DFT results

| formula | space group | theory | result |
|---|---|---|---|
| Al<sub>2</sub>CuNiCo | P3m1 | r2SCAN | unit cell volume (5 atoms) 64.75 Å³ |
| HgCu<sub>2</sub>GeTe<sub>2</sub>S<sub>2</sub> | Pmn2<sub>1</sub> | PET-OMAD-S+D3(BJ) (machine-learned potential) | unit cell volume 364.6 Å³; number of formula units Z 2 |
| FeVP<sub>2</sub> | P6<sub>3</sub>/mmc | r2SCAN | unit-cell volume 102.9 Å³; number of formula units Z 2 |
| Ba2GeS4 | Pnma | r²SCAN+rVV10 | conventional cell volume (28 atoms) 751.8 Å³ |
| Pt3Au | P4/mmm | r2SCAN | volume of the unit cell 63.44 Å³; number of atoms in the cell 4 |
| W3CrO12 | Pmm2 | PBE | volume of the unit cell (Z = 1) 223.8 Å³ |
| Nb<sub>5</sub>N<sub>2</sub> | P2<sub>1</sub> | r2SCAN | unit-cell volume 992.6 Å³; number of atoms in the cell 70 |
| AgHI<sub>2</sub> | I4/mcm | SevenNet-0 (machine-learned potential) | unit cell volume 446.9 Å³; number of atoms in the cell 16 |
| vanadyl difluoride | P1 | r²SCAN+U | conventional cell volume (Z = 6) 298.3 Å³ |
| AlCu<sub>2</sub>BSe<sub>4</sub> | I-4 | r2SCAN | unit cell volume 307.2 Å³; number of formula units Z 2 |
| thiospinel Rh<sub>2</sub>NiS<sub>4</sub> | - | r2SCAN | unit-cell volume (Z = 8) 907.8 Å³ |
| Zr<sub>2</sub>Mn<sub>2</sub>YLi<sub>3</sub>N<sub>6</sub> | Cm | r2SCAN | volume of the conventional unit cell 324.2 Å³; number of atoms in the cell 28 |
| Pt<sub>2</sub>CoFe<sub>3</sub> | P-3m1 | PBE | conventional cell volume 80.76 Å³; number of formula units Z 1 |
| B2 KCl | Pm-3m | r2SCAN | volume of the conventional unit cell 53.49 Å³; number of atoms in the cell 2; volume per atom 26.75 Å³ |
| Ni<sub>3</sub>Fe<sub>7</sub> | C2/m | PBEsol | unit-cell volume 216.3 Å³; number of formula units Z 2; volume per atom 10.81 Å³ |
| AgAl3 | Cmcm | PBEsol | volume of the conventional unit cell 261.5 Å³; number of atoms in the cell 16; volume per atom 16.34 Å³ |
| PbTiLa | P6<sub>3</sub>/mmc | PBEsol | cell volume V (Z = 2) 146.5 Å³ |
| InCuCs<sub>2</sub>Cl<sub>6</sub> | R-3m | r²SCAN+rVV10 | conventional cell volume (hexagonal axes) 1615 Å³; number of atoms in the cell 60; volume per atom 26.92 Å³ |
| GaAgCa<sub>2</sub>Se<sub>4</sub> | I-42m | LDA | conventional cell volume 453.5 Å³; number of atoms in the cell 16 |
| C<sub>18</sub>H<sub>16</sub>N<sub>2</sub>S<sub>2</sub> | P2<sub>1</sub>/c | r²SCAN+rVV10 | conventional cell volume (Z = 2) 730.4 Å³ |
| NaMg<sub>4</sub>SbBi<sub>2</sub> | P4/mmm | SevenNet-l3i5 (machine-learned potential) | volume of the conventional unit cell (Z = 1) 249.0 Å³ |
| Hf2IrAl3 | P63/mmc | r2SCAN | conventional cell volume (Z = 2) 198.4 Å³ |
| Al<sub>3</sub>PSb<sub>2</sub> | Imm2 | PET-OMat-S (machine-learned potential) | unit cell volume 320.2 Å³; number of atoms in the cell 12; volume per atom 26.68 Å³ |
| V<sub>2</sub>CeSrO<sub>8</sub> | I-4m2 | r2SCAN | cell volume 346.1 Å³; number of formula units Z 2 |